[r2SCAN+U] LiBaNpF8 (P1): main component Vzz of the EFG tensor at Li = 0.097 ×10²¹ V/m², EFG asymmetry parameter η at the Li site = 0.69, magnitude of e²qQ/h at the Li site = 0.094 MHz, maximum lithium nuclear quadrupole resonance (NQR) frequency = 0.050 MHz, main component Vzz of the EFG tensor at Ba = -7.26 ×10²¹ V/m², EFG asymmetry parameter η at the Ba site = 0.09
[DFT (r2SCAN)] Ag6ZnIn3 (P21/m): main component Vzz of the EFG tensor at Zn = 1.90 ×10²¹ V/m², EFG asymmetry parameter η at the Zn site = 0.10, magnitude of e²qQ/h at the Zn site = 5.59 MHz, maximum zinc nuclear quadrupole resonance (NQR) frequency = 1.67 MHz
[DFT (r2SCAN)] CoPdGa2 (P4/mmm): main component Vzz of the EFG tensor at Co = 0.27 ×10²¹ V/m², EFG asymmetry parameter η at the Co site = 0.00, magnitude of e²qQ/h at the Co site = 2.76 MHz, maximum cobalt nuclear quadrupole resonance (NQR) frequency = 0.591 MHz, main component Vzz of the EFG tensor at Pd = -0.46 ×10²¹ V/m², EFG asymmetry parameter η at the Pd site = 0.00
[r2SCAN+rVV10] Ba2MnInS5 (Cmc21): main component Vzz of the EFG tensor at Mn = 9.17 ×10²¹ V/m², EFG asymmetry parameter η at the Mn site = 0.35, magnitude of e²qQ/h at the Mn site = 73.2 MHz, maximum manganese nuclear quadrupole resonance (NQR) frequency = 21.4 MHz, main component Vzz of the EFG tensor at In = 6.16 ×10²¹ V/m², EFG asymmetry parameter η at the In site = 0.76